- La2Zr2O7 (pyrochlore, Fd-3m, Z = 8, powder, XRD Rietveld refinement): unit cell volume (experimental) 1284 Å³